First-principles data

Task: estimate the DFT (LDA) result for stishovite (silicon dioxide) (P42/mnm, #136) (P = 16 GPa).
Answer: electron band mass 0.50 m0
Experiment gives SiO2 (amorphous) an electron mass of 0.5 m_e (film, tunnelling effective mass, thermally grown thin oxide, Fowler-Nordheim tunnelling).

Q: What does DFT (PBEsol) give for MgZnSe2 (R-3m, #166) (remark: doubtful: the gap is so narrow that the bands may be inverted)?
A: The electron band mass is 0.22 m0.

Q: What does rVV10 give for scheelite strontium tungstate (I41/a, #88) (P = 10 GPa) (remark: doubtful)?
A: The electron band mass is 3.98 m0.

Task: estimate the DFT (PBEsol) result for Sc3AlN4 (I4/mmm, #139) (remark: doubtful: the gap is so narrow that the bands may be inverted).
Answer: electron band mass 0.20 m0

Q: What does DFT (LDA) give for zirconium titanate (P-4m2, #115) (P = 5 GPa) (remark: doubtful)?
A: The electron band mass is 0.89 m0.

Q: What does PW91 give for InGaB2N4 (I-4, #82)?
A: The electron band mass is 0.45 m0.

Task: estimate the r²SCAN+D3(BJ) result for CsCl-type cesium bromide (P = 8 GPa).
Answer: electron band mass 0.45 m0

Task: estimate the DFT (PBEsol) result for cubic perovskite caesium cadmium bromide.
Answer: electron band mass 0.14 m0

Task: estimate the DFT (PBEsol) result for InAlN2 (P3m1, #156).
Answer: electron band mass 0.14 m0

Task: estimate the DFT (PBEsol) result for Ta3VO10 (Pm) (remark: doubtful).
Answer: electron band mass 2.37 m0

Q: What does DFT (r2SCAN) give for Cd2P3I (C2/c, #15)?
A: The electron band mass is 0.31 m0.

Q: What does DFT (PBEsol) give for cubic antiperovskite Ca3NSb?
A: The electron band mass is 0.13 m0.

Q: What does DFT (PBEsol) give for Mg2Cd2SeTe3 (C2)?
A: The electron band mass is 0.13 m0.

Task: estimate the DFT (PBE) result for potassium antimonide (P63/mmc, #194).
Answer: electron band mass 0.11 m0

Q: What does DFT (r2SCAN) give for Sr2ZnAs2 (I4/mmm, #139) (remark: doubtful)?
A: The electron band mass is 0.46 m0.

Q: What does GLLB-SC give for a two-dimensional crystal of W2SSe3 (P21/m, #11) (2-layer) (remark: doubtful)?
A: The electron band mass is 0.79 m0.

Task: estimate the AM05+SOC result for HfPtSi (F-43m, #216) ((001) biaxial strain, ε = +1.2%) (remark: doubtful).
Answer: electron band mass 1.11 m0

Q: What does DFT (r2SCAN) give for AgP6I (P-1, #2)?
A: The electron band mass is 0.39 m0.

Task: estimate the DFT (PBE) result for B3N2P (I-4m2).
Answer: electron band mass 0.42 m0

Task: estimate the DFT (r2SCAN) result for Li2Ba3CuAs3 (P3m1, #156).
Answer: electron band mass 0.34 m0

Task: estimate the DFT (r2SCAN) result for Sr2ZnTeO6 (Fm-3m, #225).
Answer: electron band mass 0.28 m0

Q: What does WC give for hexagonal lanthana (-3.6% [0001] uniaxial strain, lateral dimensions fixed)?
A: The electron band mass is 1.21 m0.

Task: estimate the DFT (r2SCAN) result for Ruddlesden–Popper Li2SrNb2O7 (I4/mmm, #139).
Answer: electron band mass 0.47 m0

Q: What does DFT (LDA) give for Ca2TiPbO6 (P4/mmm, #123)?
A: The electron band mass is 0.21 m0.

Task: estimate the DFT (PBE) result for Hf2PtNiSn2 (R3m, #160).
Answer: electron band mass 0.80 m0

Q: What does DFT (LDA) give for gallium(III) phosphide?
A: The electron band mass is 0.31 m0.
As measured, it has an electron mass of 0.35 m_e (298 K).

Q: What does BLYP give for SrCaHf2O6 (I-42m)?
A: The electron band mass is 0.83 m0.

Task: estimate the DFT (LDA) result for calcite calcium carbonate.
Answer: electron band mass 1.68 m0

Task: estimate the DFT (PBEsol) result for a two-dimensional crystal of Ga4Se3S (biaxially strained in plane by +1%).
Answer: electron band mass 0.18 m0

Q: What does PBE+D3(BJ) give for rock-salt CaS (Fm-3m) (+1.2% uniaxial strain along [001]) (remark: doubtful)?
A: The electron band mass is 0.42 m0.

Task: estimate the DFT (PBE) result for antifluorite disodium oxide (-2% strain applied along the [001] axis).
Answer: electron band mass 0.33 m0

Task: estimate the r²SCAN+rVV10 result for Sc2Ge2Se5 (P-3m1, #164).
Answer: electron band mass 0.28 m0